First-principles data

Q: What does HSE06+SOC give for orthorhombic copper scandium hafnium sulfide (CuScHfS$_4$) [Imma, no. 74]?
A: The intrinsic S at T = 600 K (DOS scattering model) is -678 μV K⁻¹ and the intrinsic S at T = 900 K (DOS scattering model) is -467 μV K⁻¹.